Computed values

Compound, Space group, Functional, R at λ = 450 nm [%], R at λ = 550 nm [%], R at λ = 633 nm [%], R at λ = 650 nm [%]
tetragonal NdScGe, I4/mmm, r²SCAN, 45, 46, 50, 50
LaSc4Ga5, P4/mmm, r²SCAN, 58, 58, 58, 59